Computed values

## tetragonal HfW2CrN2 [P4mm, No. 99]
PET-OMat-S (machine-learned potential) results
volume of the conventional unit cell (6 atoms): 72.00 Å³

## triclinic Ag2CdSnS2Se2 [P1, No. 1]
hybrid DFT (HSE06) results
volume of the conventional unit cell: 636.4 Å³
number of atoms in the cell: 24

## beta-germanium nitride [P6_3/m, No. 176]
DFT (PBEsol) results
volume of the conventional unit cell (14 atoms): 173.0 Å³
volume per atom: 12.36 Å³

## tetragonal LaNiBN [P4/nmm, No. 129]
r2SCAN+rVV10 results
volume of the conventional unit cell (8 atoms): 102.9 Å³

## tetragonal BaMgPF [P4/nmm, No. 129]
DFT (r2SCAN) results
volume of the conventional unit cell (Z = 2): 177.6 Å³

## monoclinic Cd2Zn3SSe4 [C2, No. 5]
Stillinger-Weber (force field) results
volume of the conventional unit cell (20 atoms): 481.0 Å³
volume per atom: 24.05 Å³

## cubic V6RhGa [Pm-3, No. 200]
TM results
volume of the conventional unit cell (Z = 1): 106.9 Å³

## orthorhombic CaPtGeSi2 [Fmm2, No. 42]
HISS results
volume of the conventional unit cell (Z = 4): 361.8 Å³